First-principles data

Ca2PdTiO6 (space group R3)
functional: r²SCAN, of the electrons alone, at long wavelengths
refractive index: 2.315
birefringence: 0.390